DFT results

rigid-ion Morse (force field) run on GeSiO4 [P21/c] finished: unit-cell volume = 106.5 Å³, number of atoms in the cell = 12, volume per atom = 8.876 Å³
mBEEF run on tetragonal LuFeSi [P4/nmm] finished: conventional cell volume (Z = 2) = 96.90 Å³, volume per atom = 16.15 Å³
PET-OMat-S (machine-learned potential) run on CsNaZn2P2 [P4mm] finished: cell volume = 150.4 Å³, number of formula units Z = 1
r2SCAN run on Co5MnSe8 [F-43m] finished: volume of the conventional unit cell (Z = 4) = 1025 Å³
vdW-DF-cx run on monoclinic FeNb2S6 [Cm] finished: conventional cell volume (18 atoms) = 321.0 Å³, volume per atom = 17.83 Å³
r2SCAN run on orthorhombic La2Al3Ge [Pmm2] finished: conventional cell volume = 147.9 Å³, number of atoms in the cell = 6
BEEF-vdW run on orthorhombic RuW3Ni2Co2Al8 [Fmmm] finished: cell volume = 864.0 Å³, number of atoms in the cell = 64
r2SCAN run on tetragonal Ca2MgIn5 [I4/mmm] finished: conventional cell volume = 405.0 Å³, number of formula units Z = 2
HSE06 run on La3Bi2S [Immm] finished: volume of the unit cell = 392.1 Å³, number of atoms in the cell = 12
r2SCAN+rVV10 run on monoclinic La4PtSe2S [P2/m] finished: conventional cell volume = 220.3 Å³, number of atoms in the cell = 8, volume per atom = 27.54 Å³
MACE-MPA-0 (machine-learned potential) run on Ba2PdO4 [Cmmm] finished: unit cell volume (14 atoms) = 283.1 Å³
PBE+D4 run on zinc blende ZnSe [F-43m] finished: unit cell volume = 181.6 Å³, number of formula units Z = 4
r2SCAN+rVV10 run on tetragonal MnPd [P4/mmm] finished: cell volume (Z = 1) = 29.33 Å³
r2SCAN+rVV10 run on trigonal Sr3Ti2SnO9 [P-3m1] finished: conventional cell volume (Z = 1) = 184.6 Å³
r2SCAN run on Fe5Al4Si [P4/mmm] finished: unit cell volume (Z = 1) = 120.7 Å³, volume per atom = 12.07 Å³
r2SCAN run on cubic TiCuIn [F-43m] finished: unit cell volume (Z = 4) = 216.5 Å³
SevenNet-0 (machine-learned potential) run on orthorhombic TlPS3 [Immm] (remark: doubtful: it relaxed to a cell whose proportions differ from the given one's by over 8%) finished: unit-cell volume (20 atoms) = 569.7 Å³, volume per atom = 28.48 Å³
PBE+U run on inverse spinel NiFe2O4 [Imma] finished: volume of the unit cell (Z = 4) = 302.4 Å³
PET-OMat-S (machine-learned potential) run on tetragonal Ta3Nb4Rh [P4/mmm] finished: unit cell volume = 142.2 Å³, number of atoms in the cell = 8
r2SCAN+D3 run on MgFe2O4 [Imma] (remark: D3 may have made this false) finished: unit cell volume = 288.1 Å³, number of formula units Z = 4
PBEsol run on CaAg2SiSe4 [I-42m] finished: volume of the conventional unit cell = 371.2 Å³, number of formula units Z = 2
GFN1-xTB (tight binding) run on orthorhombic Ga3AlP4 [Pmm2] finished: unit cell volume = 177.7 Å³, number of formula units Z = 1
HSE06+D3(BJ) run on monoclinic Ta2PdS6 [C2/m] finished: unit-cell volume = 326.8 Å³, number of formula units Z = 2
PET-OMat-S (machine-learned potential) run on orthorhombic Mn2HgGe [Pmmm] finished: unit cell volume = 63.11 Å³, number of formula units Z = 1
r2SCAN run on orthorhombic W3B2 [Cmmm] finished: cell volume (Z = 2) = 114.7 Å³
PET-OMat-S (machine-learned potential) run on rhombohedral ordered MnS0.5Te0.5 [R-3m] finished: unit-cell volume (hexagonal axes) = 229.0 Å³, number of atoms in the cell = 12, volume per atom = 19.09 Å³
PBEsol run on orthorhombic W2MoSi6 [Fmmm] finished: cell volume V = 479.9 Å³, number of formula units Z = 4
r2SCAN run on cubic Be5Zn [F-43m] finished: volume of the unit cell = 215.6 Å³, number of atoms in the cell = 24
r2SCAN run on ordered Hf0.5Zr0.5O2 [Pc] finished: cell volume V (12 atoms) = 134.3 Å³
HSE06 run on rhombohedral Au5In [R32] finished: unit cell volume (hexagonal axes, 18 atoms) = 325.2 Å³
HSEsol run on SrCaPd2Cd4Si2 [C2] finished: volume of the unit cell = 424.2 Å³, number of formula units Z = 2
PET-OMAD-S (machine-learned potential) run on monoclinic ordered ZnS0.5Se0.5 [Cm] finished: volume of the conventional unit cell = 498.1 Å³, number of atoms in the cell = 24